At the r2SCAN level, In2Ti6H [Fm-3m, no. 225] shows an average Bader volume of Ti of 14.2 Å3, an average Bader volume of In of 26.9 Å3 and an average Bader volume of H of 6.0 Å3. According to r2SCAN, Y2CrO6 [I-42m] has an average Bader volume of Y of 13.1 Å3, an average Bader volume of Cr of 7.0 Å3 and an average Bader volume of O of 14.7 Å3. According to r2SCAN, Zn4NiMg [Pmma, no. 51] has an average Bader volume of Mg of 6.0 Å3, an average Bader volume of Ni of 14.2 Å3 and an average Bader volume of Zn of 16.4 Å3. At the r2SCAN+rVV10 level, C2H9Ag2N2S3Sb [Pc, no. 7] shows an average Bader volume of Ag of 20.5 Å3, an average Bader volume of Sb of 22.3 Å3, an average Bader volume of C of 7.9 Å3, an average Bader volume of N of 13.3 Å3, an average Bader volume of H of 4.7 Å3 and an average Bader volume of S of 28.4 Å3. At the r2SCAN level, Zr4CoNiP2 [Pm] shows an average Bader volume of Zr of 14.5 Å3, an average Bader volume of Co of 17.6 Å3, an average Bader volume of Ni of 17.5 Å3 and an average Bader volume of P of 20.1 Å3. According to r2SCAN, Zn2HfGe [P4/mmm, no. 123] has an average Bader volume of Hf of 14.4 Å3, an average Bader volume of Zn of 15.1 Å3 and an average Bader volume of Ge of 19.7 Å3. At the r2SCAN level, Sr2RhGa2 [C2/m] shows an average Bader volume of Sr of 21.4 Å3, an average Bader volume of Rh of 27.8 Å3 and an average Bader volume of Ga of 28.9 Å3. According to r2SCAN, Ba3AlHO4 [Pnma] has an average Bader volume of Ba of 24.2 Å3, an average Bader volume of Al of 3.4 Å3, an average Bader volume of O of 16.5 Å3 and an average Bader volume of H of 13.4 Å3. At the r2SCAN level, Cs2KNpO5 [Immm] shows an average Bader volume of Cs of 34.3 Å3, an average Bader volume of K of 22.1 Å3, an average Bader volume of Np of 13.1 Å3 and an average Bader volume of O of 16.7 Å3. According to r2SCAN, SnCuDy [P6_3mc, no. 186] has an average Bader volume of Dy of 17.4 Å3, an average Bader volume of Cu of 18.1 Å3 and an average Bader volume of Sn of 28.4 Å3. At the r2SCAN level, Cr3Ti2Si [R-3m, no. 166] shows an average Bader volume of Ti of 10.6 Å3, an average Bader volume of Cr of 13.7 Å3 and an average Bader volume of Si of 17.1 Å3. According to r2SCAN+rVV10, ordered Cs0.5K0.5Li2Sb [Pmm2, no. 25] has an average Bader volume of Cs of 43.6 Å3, an average Bader volume of K of 27.8 Å3, an average Bader volume of Li of 4.4 Å3 and an average Bader volume of Sb of 73.7 Å3. According to r2SCAN, BiYTeO6 [P-31c, no. 163] has an average Bader volume of Y of 12.7 Å3, an average Bader volume of Bi of 18.5 Å3, an average Bader volume of Te of 8.6 Å3 and an average Bader volume of O of 14.8 Å3. At the r2SCAN level, ordered Ta0.5Nb0.5Fe [P4/mmm, no. 123] shows an average Bader volume of Ta of 14.8 Å3, an average Bader volume of Nb of 14.5 Å3 and an average Bader volume of Fe of 14.3 Å3. According to r2SCAN, La2ZnTiO6 (lanthanum zinc titanate) [R-3, no. 148] has an average Bader volume of La of 17.7 Å3, an average Bader volume of Zn of 8.2 Å3, an average Bader volume of Ti of 6.6 Å3 and an average Bader volume of O of 12.1 Å3. At the r2SCAN level, rocksalt lithium chloride [Fm-3m, no. 225] shows an average Bader volume of Li of 3.6 Å3 and an average Bader volume of Cl of 29.8 Å3. At the r2SCAN level, MgRh2 [P63/mmc] shows an average Bader volume of Mg of 6.0 Å3 and an average Bader volume of Rh of 20.6 Å3. At the r2SCAN level, Zr2CoPdCu2In2 [P-4m2] shows an average Bader volume of Zr of 14.2 Å3, an average Bader volume of Co of 16.3 Å3, an average Bader volume of Pd of 20.1 Å3, an average Bader volume of Cu of 15.5 Å3 and an average Bader volume of In of 18.5 Å3. At the r2SCAN level, BaAgSe2O6 [C2/c, no. 15] shows an average Bader volume of Ag of 19.0 Å3, an average Bader volume of Ba of 25.4 Å3, an average Bader volume of Se of 16.2 Å3 and an average Bader volume of O of 16.5 Å3. According to r2SCAN, Cu4MgSc [F-43m, no. 216] has an average Bader volume of Sc of 11.7 Å3, an average Bader volume of Mg of 6.1 Å3 and an average Bader volume of Cu of 17.0 Å3. According to r2SCAN, AgCO2N6 [P2/c, no. 13] has an average Bader volume of Ag of 19.8 Å3, an average Bader volume of C of 6.2 Å3, an average Bader volume of O of 15.2 Å3 and an average Bader volume of N of 10.4 Å3. At the r2SCAN+rVV10 level, In2MgBa2P4 [C2/m, no. 12] shows an average Bader volume of Ba of 27.1 Å3, an average Bader volume of Mg of 6.9 Å3, an average Bader volume of In of 19.8 Å3 and an average Bader volume of P of 32.4 Å3. At the r2SCAN level, Al7Ag12Sc2 [P-3, no. 147] shows an average Bader volume of Sc of 12.1 Å3, an average Bader volume of Ag of 20.3 Å3 and an average Bader volume of Al of 13.3 Å3. At the r2SCAN+rVV10 level, MnK2Po2 [Ibam, no. 72] shows an average Bader volume of K of 24.1 Å3, an average Bader volume of Mn of 17.1 Å3 and an average Bader volume of Po of 62.1 Å3.